DFT results

optB88-vdW run on VRhZn (space group P4/nmm) (remark: doubtful: the average over energy may be far from the value at the Fermi level itself, and can even change the other way) finished: density of states N(E) averaged over approximately EF ± 0.2 eV = 0.684 states/eV per atom
HSE06 hybrid DFT run on GaN, Mg(Ga)-H(i) finished: complex binding energy for (Mg(Ga)-H(i))× formed from Mg(Ga)′ + H(i)• (positive if bound) = 1.02 eV
r2SCAN with spin–orbit coupling run on pseudobrookite-type TiAl2O5, holes finished: S at carrier concentration 1e+18 cm⁻³ and T = 300 K = 524 μV/K, S at carrier concentration 1e+19 cm⁻³ and T = 300 K = 328 μV/K, S at carrier concentration 1e+20 cm⁻³ and T = 300 K = 149 μV/K, S at carrier concentration 1e+21 cm⁻³ and T = 300 K = 65 μV/K
optPBE-vdW run on Bi2Pt2LaBa (space group P-3m1, #164) finished: average volume per atom = 29.8 Å³/atom
HSE06 hybrid DFT run on TaErCa2O6 (space group P21/c, #14) (remark: 4f levels left out) finished: calculated VBM–CBM gap = 5.74 eV
HSE06 with spin–orbit coupling run on AuCu3S2 (space group P1, #1), electrons finished: S at carrier concentration 1e+18 cm⁻³ and T = 300 K = -429 μV/K, S at carrier concentration 1e+19 cm⁻³ and T = 300 K = -238 μV/K, S at carrier concentration 1e+20 cm⁻³ and T = 300 K = -101 μV/K, S at carrier concentration 1e+21 cm⁻³ and T = 300 K = -25 μV/K
r2SCAN meta-GGA run on Sc4GeSeS2 (space group P2/m, #10) finished: unscreened Drude ħω_p = 4.13 eV, lowest principal unscreened plasma frequency = 3.67 eV, first (lowest) plasmon energy = 18.36 eV, percentage of solar radiation absorbed by an opaque slab = 55 %, visible light transmittance of a 10 nm film = 42 %, spectral width of the hyperbolic regime = 0.00 eV
r2SCAN shifted to the HSE06 gap run on UTl2Te2O8 (space group P-1, #2) finished: photon energy hν at the 1 per micron onset of direct absorption = 3.51 eV, calculated excess of the optical onset over the energy gap = 0.23 eV, photon energy hν at the 10 per micron onset of direct absorption = 3.85 eV, α_dir(589 nm) = 0.00 per μm, maximum theoretical PV efficiency for a 0.5-micrometer-thick absorber (direct absorption only) = 1.4 %
r2SCAN meta-GGA run on Ga3Pt4MgSr2 (space group P-4m2, #115) finished: real dielectric function ε1(633 nm) = -8.7, imaginary permittivity ε″ at 633 nm = 11
HSE06 with spin–orbit coupling run on GaLa2N3 (space group C2/c, #15), holes finished: S at carrier concentration 1e+18 cm⁻³ and T = 300 K = 544 μV/K, S at carrier concentration 1e+19 cm⁻³ and T = 300 K = 350 μV/K, S at carrier concentration 1e+20 cm⁻³ and T = 300 K = 181 μV/K, S at carrier concentration 1e+21 cm⁻³ and T = 300 K = 75 μV/K
HSE06 hybrid DFT run on PaPdI6 (space group C2/m, #12) finished: calculated direct band gap = 1.34 eV
r2SCAN meta-GGA run on SnCaSr (space group Pnma, #62) finished: formation energy from the elements = -0.81 eV per atom
HSE06 hybrid DFT run on ZnAg2RbF8 (space group P-1, #2) finished: largest absolute integrated magnetization in any Ag atomic sphere = 0.32 μB
DFT-LDA run on Hf4C (space group Pm-3m, #221) finished: formation energy from the elements = -0.28 eV per atom
r2SCAN meta-GGA run on V3BiSr2O11 (space group P-1, #2) finished: electric field gradient (EFG) Vzz at bismuth nuclei = -11.4 ×10²¹ V/m², EFG asymmetry parameter η at the Bi site = 0.29, abs(CQ) for Bi = 116 MHz, position of the highest-frequency peak in the bismuth NQR spectrum = 19.2 MHz
r2SCAN meta-GGA run on BaCu4F12 (space group Im-3m) finished: real dielectric function ε1(633 nm) = 1.7, imaginary permittivity ε″ at 633 nm = 2.4
r2SCAN+rVV10 run on AuPtTe4 (space group C2/m, #12) finished: lightness (L*) = 89, colour parameter a* = -1, CIELAB yellow-blue coordinate b* = 6, metric chroma C*ab = 6
r2SCAN meta-GGA run on SnZn2Mg5 (space group I4/mcm, #140) finished: electronic DOS at the Fermi energy = 0.37 per eV per atom
r2SCAN+rVV10 run on cubic Mg2GeO4(110)/cubic ZnRh2O4(110) stack finished: work of separation (WoS) = 4.41 J m⁻², minimum atom–atom distance between film and substrate = 1.77 Å
linear response in r2SCAN run on InNb2Zr2 (space group P4/nmm, #129) finished: electron-phonon mass enhancement parameter λ at the r2SCAN level = 1.13
r2SCAN+rVV10 run on CdYCsTe3 (space group Cmcm, #63), calculated at 300 K finished: lattice component of thermal conductivity (κl) = 1.1 W m-1 K-1, isotopically pure lattice thermal conductivity = 1.1 W m-1 K-1, polycrystalline lattice thermal conductivity (100 nm grain size) = 0.89 W m-1 K-1, lattice heat diffusivity = 1.0 mm²/s, constant-volume volumetric heat capacity ρc_v = 1.10 MJ/(m³ K), heat-capacity-weighted anharmonic linewidth-to-frequency ratio in percent = 2.2
r2SCAN meta-GGA run on Ru4Ta3 (space group R-3, #148) finished: formation energy from the elements = -0.35 eV per atom
r2SCAN with HSE06 band edges run on corundum-type Nb2Mg4O9, H(i) center, in the growth limit that most favours this defect finished: formation energy for EF in the middle of the band gap = 0.56 eV
HSE06 with spin–orbit coupling run on NiAs-type MgTe, electrons finished: S at carrier concentration 1e+18 cm⁻³ and T = 900 K = -533 μV/K, S at carrier concentration 1e+19 cm⁻³ and T = 900 K = -336 μV/K, S at carrier concentration 1e+20 cm⁻³ and T = 900 K = -154 μV/K
DD-r2SCANH run on AlCdAuS3 (space group Cm, #8) finished: calculated VBM–CBM gap = 1.83 eV
DFT (PBEsol) run on Hf5Se4 (space group I4/m) finished: formation energy from the elements = -1.02 eV per atom
DFT (PBEsol) run on Pt3Ti4 (space group I4/mmm, #139) finished: average volume per atom = 15.5 Å³/atom
rev-vdW-DF2 run on RuAl2 (space group Fddd) finished: minimum optical phonon frequency ω_min at the Γ point (imaginary modes negative) = 126.7 cm-1
r2SCAN meta-GGA run on Nb2CuCS2 (space group P3m1, #156) finished: net magnetic moment μ = 0.00 μB/atom
PBEsol+DMFT run on MnFe2Ga (space group Immm), (010) surface, 4.0 Å film finished: largest long-lived d-shell local moment in the paramagnetic state = 3.662 μB, largest instantaneous d-shell moment m_inst = 3.792 μB
r2SCAN meta-GGA run on w-BN, self-trapped electron (remark: no self-trapped carrier was found) finished: self-trapping energy EST = 0.00 eV
SevenNet-0 (machine-learned potential) run on ScGa3Zn2O8 (space group R-3m, #166) finished: minimum optical phonon frequency ω_min at the Γ point (imaginary modes negative) = 112.3 cm-1